Calculated properties

When wurtzite Si0.5Ge0.5 (P63mc, #186) is calculated with DFT-r2SCAN, the unit-cell volume is 85.80 Å³ and the number of atoms in the cell is 4.
When Si2B3O4N3 (Cm) is calculated with DFT-r2SCAN, the unit cell volume is 895.0 Å³ and the number of atoms in the cell is 72.
When CaC2-type BaO2 is calculated with SevenNet-0 (machine-learned potential), the volume of the unit cell is 104.3 Å³ and the number of atoms in the cell is 6.
When Ag3InTiSe4 (P-43m, #215) is calculated with DFT-HSE06, the volume of the conventional unit cell (9 atoms) is 261.5 Å³ and the volume per atom is 29.05 Å³.